- RbKLiBi (space group #11): WC energy relative to the composition-weighted average of Rb2LiBi and K2LiBi in their Cmcm forms 0.619 meV per atom